First-principles data

When IrMgSr₂O₆ in I4/m is calculated with r²SCAN, the volume of the unit cell (20 atoms) is 244.8 Å³.
We ran LDA on SnAlTa₄ in I422 and found that its volume of the unit cell (12 atoms) is 210.4 Å³.
When Bi₈Cu₃La₄ in P-4m2 is calculated with r²SCAN+rVV10, the volume of the unit cell (15 atoms) is 417.8 Å³.
When Zn2STe in I-42d is calculated with HSE06, the volume of the unit cell (16 atoms) is 385.3 Å³ and the volume per atom is 24.08 Å³.